Simulation summary

Cu4Pt [I4/m, #87]
functional: DFT-HSE06
conventional cell volume: 127.0 Å³
number of atoms in the cell: 10

xenon [Im-3m, #229]
functional: DFT (LDA)
conventional cell volume: 100.8 Å³
number of atoms in the cell: 2

Zn5Lu2Ba3O11 [F-43m, #216]
functional: DFT-r2SCAN
conventional cell volume: 2434 Å³
number of formula units Z: 8

MoTiC [R-3m, #166]
functional: SG4
conventional cell volume (hexagonal axes): 223.6 Å³
number of atoms in the cell: 18

Ti2O6P [C2/m, #12]
functional: r2SCAN+U
conventional cell volume (Z = 4): 692.3 Å³
volume per atom: 19.23 Å³

Co3Fe2Mn [P2/m, #10]
functional: PET-OMat-S (machine-learned potential)
conventional cell volume: 62.34 Å³
number of formula units Z: 1
volume per atom: 10.39 Å³

BaSr2CaO4 [P4/mmm]
functional: rigid-ion Morse (force field)
conventional cell volume (8 atoms): 138.0 Å³

MgCdSSe [R3m, #160]
functional: PET-OMat-S (machine-learned potential)
conventional cell volume (hexagonal axes, 12 atoms): 317.0 Å³

B1 sodium fluoride
functional: DFT-PBEsol
conventional cell volume: 99.40 Å³
number of atoms in the cell: 8
volume per atom: 12.43 Å³

IrTiSi4 [R-3m, #166]
functional: DFT-PBEsol
conventional cell volume (hexagonal axes, 18 atoms): 279.5 Å³

CuAg7 [Fm-3m, #225]
functional: EAM (force field)
conventional cell volume: 529.9 Å³
number of atoms in the cell: 32

Au4MgP2 [P42/mnm, #136]
functional: MACE-MPA-0 (machine-learned potential)
conventional cell volume (14 atoms): 268.0 Å³

cubic strontium fluoride [Fm-3m, #225]
functional: DFT (LDA)
conventional cell volume (12 atoms): 181.6 Å³
volume per atom: 15.13 Å³

CaPCl [I4mm, #107]
functional: PET-OMat-S (machine-learned potential)
conventional cell volume (6 atoms): 178.9 Å³

NiPt2Cr [P4/mmm, #123]
functional: r2SCAN+rVV10
conventional cell volume (Z = 1): 53.97 Å³

SnZrSr2O6 [P4/mmm, #123]
functional: DFT-PBEsol
conventional cell volume: 137.8 Å³
number of atoms in the cell: 10
volume per atom: 13.78 Å³

TcZnO3F3 [Pmn21, #31]
functional: DFT-r2SCAN
conventional cell volume (16 atoms): 230.7 Å³

BaPO3 [Fm-3m, #225]
functional: MACE-MPA-0 (machine-learned potential)
conventional cell volume: 507.1 Å³
number of formula units Z: 8

gallium(II) sulfide [R3m, #160]
functional: PET-MAD-S 1.6+D3(BJ) (machine-learned potential)
conventional cell volume (hexagonal axes, 12 atoms): 256.1 Å³

GeSiN2O [Cc, #9]
functional: DFT-PBE
conventional cell volume: 263.3 Å³
number of atoms in the cell: 20

hafnium titanate [R-3m, #166]
functional: DFT-PBEsol
conventional cell volume (hexagonal axes): 177.2 Å³
number of atoms in the cell: 18
volume per atom: 9.846 Å³

AcMnSi [P4/nmm]
functional: DFT-r2SCAN
conventional cell volume (6 atoms): 147.5 Å³

MnK2Se2 [Ibam, #72]
functional: DFT-HSE06
remark: not the ground state
conventional cell volume: 623.7 Å³
number of formula units Z: 4

AuAgY2Ca2Te6 [Amm2, #38]
functional: r2SCAN+D3(BJ)-ATM
conventional cell volume (Z = 2): 698.0 Å³
volume per atom: 29.08 Å³